Calculated properties

When Sc2WMo (P4mm) is calculated with BEEF-vdW, the E_f is 0.05 eV/atom.